Computed values

At the MACE-MPA-0 (machine-learned potential) level, Li2SrTaNbO7 (I4mm) shows a cell volume (Z = 2) of 298.0 Å³.
According to PET-MAD-S 1.6 (machine-learned potential), Ga3AlPBi3 (Pmm2) has a cell volume (8 atoms) of 230.5 Å³ and a volume per atom of 28.81 Å³.
According to GFN1-xTB (tight binding), Sn (P63/mmc) has a cell volume of 275.8 Å³ and a number of atoms in the cell of 8.
According to PBE0, HfZr2Si3O12 (Fddd) has a cell volume of 1562 Å³ and a number of formula units Z of 8.
According to PET-MAD-S 1.6 (machine-learned potential), MgLi2 (Fd-3m) has a cell volume of 477.6 Å³ and a number of formula units Z of 8.
According to MACE-MPA-0 (machine-learned potential), TiWV2Ge8 (C222) has a cell volume (Z = 2) of 363.8 Å³.
At the r²SCAN level, Cs3FeAuO4 (C2/c) shows a cell volume (36 atoms) of 800.3 Å³ and a volume per atom of 22.23 Å³.
At the r²SCAN level, NaAgGa2S4 (I-4) shows a cell volume (Z = 2) of 355.7 Å³.